Hf3Zn3N [Fd-3m], single silicon impurity atom by r²SCAN (remark: it replaces Zn; with a chemical potential of -0.34 eV for the replaced atom) -> heat of solution from its element -0.66 eV
hcp Hf [P63/mmc], single cobalt impurity atom by r²SCAN (remark: it replaces Hf) -> heat of solution from its element 1.20 eV, heat of solution at saturation 2.02 eV, change of volume -11.3 Å³ per solute atom, solute moment 1.9 μB
Fe5Al8 [I-43m], single silicon impurity atom by r²SCAN (remark: it replaces Al; with a chemical potential of -0.25 eV for the replaced atom) -> heat of solution from its element -0.15 eV